First-principles data

Q: What does HSE give for BrPTi (P3m1, no. 156) (-1% (0001) biaxial strain)?
A: The calculated minimum direct band gap is 1.981 eV.

Task: estimate the r²SCAN result for Hg7Ga11Ge7P25 (P1).
Answer: atomic volume 21.4 A^3/atom